Simulation summary

formula	symmetry	method	remark	result
ScZrBi	I4/mmm	r2SCAN+SOC	-	unit cell volume (Z = 4) 290.0 Å³; volume per atom 24.17 Å³
K3ZnH5	I4/mcm	PBEsol+D3	-	unit cell volume (Z = 4) 582.4 Å³
Pd2Ga3	P-3m1	LAK	-	unit cell volume (Z = 1) 85.98 Å³
BiRhCl6	C2	r2SCAN+rVV10	-	unit cell volume (Z = 2) 421.9 Å³; volume per atom 26.37 Å³
Sc4AsTeSe2	P2/m	r²SCAN	-	unit cell volume (Z = 1) 173.7 Å³
Zr5Te	C2/m	r²SCAN	-	unit cell volume (Z = 2) 274.7 Å³
BaPtSi3	I4mm	r²SCAN	-	unit cell volume (Z = 2) 197.1 Å³
Na2CaHfTe4	P2/m	r²SCAN	-	unit cell volume 244.6 Å³; number of atoms in the cell 8; volume per atom 30.58 Å³
lime (calcium oxide)	-	r2SCAN, at 300 K with vibrations	-	unit cell volume 111.8 Å³; number of atoms in the cell 8
ScZrIr	Pnma	r²SCAN	-	unit cell volume (12 atoms) 244.1 Å³; volume per atom 20.34 Å³
BaMoSb2	I4/mmm	SevenNet-l3i5 (machine-learned potential)	-	unit cell volume (16 atoms) 498.9 Å³
Cd3Hg2Zn3S8	P3m1	HSE06	-	unit cell volume 376.5 Å³; number of formula units Z 1
NaTl3Br4	Cmmm	MACE-MPA-0 (machine-learned potential)	-	unit cell volume (Z = 2) 580.3 Å³
Tl3Cd8In2Te5F11	P-4m2	r2SCAN+rVV10	-	unit cell volume 652.2 Å³; number of atoms in the cell 29; volume per atom 22.49 Å³
HfTiAg2	Cmm2	HSE06	-	unit cell volume 146.0 Å³; number of formula units Z 2
Be5Hf	P6/mmm	MS2	-	unit cell volume (Z = 1) 59.75 Å³
MgCd3Te4	R3m	PBEsol	-	unit cell volume (hexagonal axes) 815.2 Å³; number of formula units Z 3; volume per atom 33.97 Å³
MoZrSe3Te	Pm	r2SCAN+rVV10	-	unit cell volume 143.5 Å³; number of formula units Z 1
AgCuIn2	I4/mmm	PBEsol	-	unit cell volume (8 atoms) 146.4 Å³
zincblende aluminum phosphide	F-43m	GFN1-xTB (tight binding)	-	unit cell volume 172.0 Å³; number of formula units Z 4; volume per atom 21.50 Å³
NiNb2N4	C2/c	r²SCAN	-	unit cell volume 327.0 Å³; number of atoms in the cell 28
BaIn2Sb2	P63/mmc	r2SCAN+rVV10	-	unit cell volume 353.2 Å³; number of atoms in the cell 10; volume per atom 35.32 Å³
NdSiO	C2/m	SevenNet-0 (machine-learned potential)	not the ground state	unit cell volume 228.5 Å³; number of atoms in the cell 12
OsRh3B8	Amm2	SevenNet-l3i5 (machine-learned potential)	-	unit cell volume (Z = 2) 222.0 Å³